Simulation summary

With r2SCAN, from the elastic constants, we obtain for ordered Ga0.2Al0.8N [R3m] a longitudinal sound speed of a polycrystal of 9.88 km/s, a shear sound speed of a polycrystal of 5.74 km/s and a Debye temperature from the elastic constants of 846 K. With r2SCAN, from the elastic constants, we obtain for Tl2Ba2Mg11Sb2F34 [P-1] a longitudinal sound speed of a polycrystal of 4.78 km/s, a shear sound speed of a polycrystal of 2.70 km/s and a Debye temperature from the elastic constants of 380 K.